First-principles data

Formula  Symmetry  Method  Result
PtPdNi2Mn  P21/m, #11  DFT (r2SCAN)  field gradient Vzz (Mn) 2.27 ×10²¹ V/m²; field gradient's asymmetry (Mn) 0.34; quadrupole coupling size (Mn) 18.1 MHz; highest NQR line (Mn) 5.31 MHz; field gradient Vzz (Pd) 0.44 ×10²¹ V/m²
Rh2La7Ge2  Imm2, #44  DFT (r2SCAN)  field gradient Vzz (Ge) 4.35 ×10²¹ V/m²; field gradient's asymmetry (Ge) 0.67; quadrupole coupling size (Ge) 20.6 MHz; highest NQR line (Ge) 3.30 MHz
PbYCuSe2S  Cmcm  DFT (r2SCAN)  field gradient Vzz (Pb) -8.53 ×10²¹ V/m²; field gradient's asymmetry (Pb) 0.02; field gradient Vzz (Y) -2.03 ×10²¹ V/m²; field gradient's asymmetry (Y) 0.35; field gradient Vzz (Cu) 0.25 ×10²¹ V/m²; field gradient's asymmetry (Cu) 0.82
Rh2CeSi  Cmcm, #63  DFT (r2SCAN)  field gradient Vzz (Si) -1.69 ×10²¹ V/m²; field gradient's asymmetry (Si) 0.04
SnRhZnS4  Imma, #74  DFT (r2SCAN)  field gradient Vzz (Zn) -2.38 ×10²¹ V/m²; field gradient's asymmetry (Zn) 0.70; quadrupole coupling size (Zn) 7.03 MHz; highest NQR line (Zn) 1.96 MHz; field gradient Vzz (Rh) 4.03 ×10²¹ V/m²; field gradient's asymmetry (Rh) 0.51
Ga2Ru4FeMn  P4/mmm, #123  DFT (r2SCAN)  field gradient Vzz (Ru) -0.33 ×10²¹ V/m²; field gradient's asymmetry (Ru) 0.68; quadrupole coupling size (Ru) 3.68 MHz; highest NQR line (Ru) 1.03 MHz
Sn2PdBa  Cmcm, #63  DFT (r2SCAN)  field gradient Vzz (Ba) 3.55 ×10²¹ V/m²; field gradient's asymmetry (Ba) 0.57; quadrupole coupling size (Ba) 20.3 MHz; highest NQR line (Ba) 10.7 MHz; field gradient Vzz (Pd) -2.60 ×10²¹ V/m²; field gradient's asymmetry (Pd) 0.59
CrK3S4  Fmm2, #42  r2SCAN+rVV10  field gradient Vzz (Cr) -1.79 ×10²¹ V/m²; field gradient's asymmetry (Cr) 0.12; quadrupole coupling size (Cr) 6.51 MHz; highest NQR line (Cr) 3.26 MHz
Ga2CuSe3Br  Cm, #8  r2SCAN+rVV10  field gradient Vzz (Cu) 2.49 ×10²¹ V/m²; field gradient's asymmetry (Cu) 0.65; quadrupole coupling size (Cu) 13.3 MHz; highest NQR line (Cu) 7.09 MHz; field gradient Vzz (Br) 34.9 ×10²¹ V/m²; field gradient's asymmetry (Br) 0.64
IrFeY2Si2  P-4m2, #115  DFT (r2SCAN)  field gradient Vzz (Y) -1.58 ×10²¹ V/m²; field gradient's asymmetry (Y) 0.51
Y2Ag15Zn2  R-3m  DFT (r2SCAN)  field gradient Vzz (Y) 1.19 ×10²¹ V/m²; field gradient's asymmetry (Y) 0.00; field gradient Vzz (Zn) -0.64 ×10²¹ V/m²; field gradient's asymmetry (Zn) 0.00; quadrupole coupling size (Zn) 1.89 MHz; highest NQR line (Zn) 0.566 MHz
HfTl3Sb3Se8  R-3m, #166  r2SCAN+rVV10  field gradient Vzz (Tl) -8.84 ×10²¹ V/m²; field gradient's asymmetry (Tl) 0.31; field gradient Vzz (Hf) 2.42 ×10²¹ V/m²; field gradient's asymmetry (Hf) 0.00; quadrupole coupling size (Hf) 197 MHz; highest NQR line (Hf) 42.3 MHz
IrFeBaAs2  I-4m2, #119  DFT (r2SCAN)  field gradient Vzz (Ba) -7.75 ×10²¹ V/m²; field gradient's asymmetry (Ba) 0.10; quadrupole coupling size (Ba) 44.2 MHz; highest NQR line (Ba) 22.1 MHz; field gradient Vzz (Fe) 1.50 ×10²¹ V/m²
SnCaO2S  P4mm, #99  DFT (r2SCAN)  field gradient Vzz (Ca) 0.63 ×10²¹ V/m²; field gradient's asymmetry (Ca) 0.00; quadrupole coupling size (Ca) 0.621 MHz; highest NQR line (Ca) 0.133 MHz; field gradient Vzz (Sn) -0.37 ×10²¹ V/m²; field gradient's asymmetry (Sn) 0.00
Ir2Rh6Ni  P-1, #2  DFT (r2SCAN)  field gradient Vzz (Ni) 0.30 ×10²¹ V/m²; field gradient's asymmetry (Ni) 0.96; quadrupole coupling size (Ni) 1.16 MHz; highest NQR line (Ni) 0.662 MHz
Sn4Cs3Br12  Im-3m, #229  r2SCAN+rVV10  field gradient Vzz (Br) 31.6 ×10²¹ V/m²; field gradient's asymmetry (Br) 0.09; quadrupole coupling size (Br) 236 MHz; highest NQR line (Br) 118 MHz
Sc4YLa3O12  Pm, #6  DFT (r2SCAN)  field gradient Vzz (Y) -8.48 ×10²¹ V/m²; field gradient's asymmetry (Y) 0.55
AlNi2Ti2Sb  I-42d, #122  DFT (r2SCAN)  field gradient Vzz (Sb) 2.48 ×10²¹ V/m²; field gradient's asymmetry (Sb) 0.00; quadrupole coupling size (Sb) 32.5 MHz; highest NQR line (Sb) 9.75 MHz
Tl2CdCa8  C2/m, #12  DFT (r2SCAN)  field gradient Vzz (Cd) 3.23 ×10²¹ V/m²; field gradient Vzz (Tl) -17.3 ×10²¹ V/m²
AgCu3Hf2  P4mm, #99  DFT (r2SCAN)  field gradient Vzz (Ag) 2.78 ×10²¹ V/m²; field gradient's asymmetry (Ag) 0.00
In2Cd2HgBr6  P2/m, #10  r2SCAN+rVV10  field gradient Vzz (Cd) 4.91 ×10²¹ V/m²; field gradient's asymmetry (Cd) 0.62; field gradient Vzz (In) -27.5 ×10²¹ V/m²; field gradient's asymmetry (In) 0.06; quadrupole coupling size (In) 513 MHz; highest NQR line (In) 85.4 MHz
La2AsSe  R-3m, #166  r2SCAN+rVV10  field gradient Vzz (La) 0.42 ×10²¹ V/m²; field gradient's asymmetry (La) 0.00; quadrupole coupling size (La) 2.09 MHz; highest NQR line (La) 0.447 MHz; field gradient Vzz (As) 1.09 ×10²¹ V/m²; field gradient's asymmetry (As) 0.00
Cu3As  Pm-3m, #221  DFT (r2SCAN)  field gradient Vzz (Cu) -1.56 ×10²¹ V/m²; field gradient's asymmetry (Cu) 0.00; quadrupole coupling size (Cu) 8.32 MHz; highest NQR line (Cu) 4.16 MHz; field gradient Vzz (As) 0.00 ×10²¹ V/m²
ZrLaBaN3  P21/m, #11  DFT (r2SCAN)  field gradient Vzz (Ba) 17.6 ×10²¹ V/m²; field gradient's asymmetry (Ba) 0.86; quadrupole coupling size (Ba) 101 MHz; highest NQR line (Ba) 56.2 MHz; field gradient Vzz (La) -15.6 ×10²¹ V/m²; field gradient's asymmetry (La) 0.36
BeNaB3O6  Pna21, #33  DFT (r2SCAN)  field gradient Vzz (Na) -1.06 ×10²¹ V/m²; field gradient's asymmetry (Na) 0.64; quadrupole coupling size (Na) 2.65 MHz; highest NQR line (Na) 1.41 MHz; field gradient Vzz (Be) -0.23 ×10²¹ V/m²; field gradient's asymmetry (Be) 0.91
TlTh2  I4/mcm, #140  DFT (r2SCAN)  field gradient Vzz (Th) -33.3 ×10²¹ V/m²; field gradient's asymmetry (Th) 0.90; quadrupole coupling size (Th) 2507 MHz; highest NQR line (Th) 674 MHz; field gradient Vzz (Tl) 33.3 ×10²¹ V/m²; field gradient's asymmetry (Tl) 0.00
Rb4CuAgP2  C2/m  r2SCAN+rVV10  field gradient Vzz (Rb) -3.52 ×10²¹ V/m²; field gradient's asymmetry (Rb) 0.36; quadrupole coupling size (Rb) 11.4 MHz; highest NQR line (Rb) 5.80 MHz; field gradient Vzz (Cu) -9.86 ×10²¹ V/m²; field gradient's asymmetry (Cu) 0.01
PuAg2KCl6  R-3, #148  r2SCAN+U  field gradient Vzz (Cl) 5.35 ×10²¹ V/m²; field gradient's asymmetry (Cl) 0.28; quadrupole coupling size (Cl) 10.6 MHz; highest NQR line (Cl) 5.35 MHz
PbBrCl  R-3m, #166  r2SCAN+rVV10  field gradient Vzz (Br) -1.56 ×10²¹ V/m²; field gradient's asymmetry (Br) 0.00; quadrupole coupling size (Br) 11.7 MHz; highest NQR line (Br) 5.83 MHz; field gradient Vzz (Cl) -2.77 ×10²¹ V/m²; field gradient's asymmetry (Cl) 0.00
RbZn2AsH2  Cmcm  DFT (r2SCAN)  field gradient Vzz (Rb) 1.02 ×10²¹ V/m²; field gradient's asymmetry (Rb) 0.01; quadrupole coupling size (Rb) 3.29 MHz; highest NQR line (Rb) 1.65 MHz; field gradient Vzz (Zn) -2.55 ×10²¹ V/m²; field gradient's asymmetry (Zn) 0.15
Ga4AgLa5  P4/mmm, #123  DFT (r2SCAN)  field gradient Vzz (Ag) -1.74 ×10²¹ V/m²; field gradient's asymmetry (Ag) 0.00
PuNi3Cs2F12  C2/m, #12  r2SCAN+U  field gradient Vzz (Cs) -1.06 ×10²¹ V/m²; field gradient's asymmetry (Cs) 0.60; quadrupole coupling size (Cs) 0.088 MHz; highest NQR line (Cs) 0.018 MHz